First-principles data

| compound | space group | theory | result |
|---|---|---|---|
| NiRuIrPt | P4mm | r²SCAN | orbital-resolved DOS at EF for Ni 3d (eV⁻¹ per Ni atom) 1.28; orbital-resolved DOS at EF for Ru 4d (eV⁻¹ per Ru atom) 0.93; orbital-resolved DOS at EF for Ir 5d (eV⁻¹ per Ir atom) 0.65; orbital-resolved DOS at EF for Pt 5d (eV⁻¹ per Pt atom) 0.55 |
| Ca₃Zn₃Ga₈ | Immm | r²SCAN | orbital-resolved DOS at EF for Ca 3d (eV⁻¹ per Ca atom) 0.28; orbital-resolved DOS at EF for Zn 3d (eV⁻¹ per Zn atom) 0.011; orbital-resolved DOS at EF for Ga 4s (eV⁻¹ per Ga atom) 0.060; orbital-resolved DOS at EF for Ga 4p (eV⁻¹ per Ga atom) 0.22 |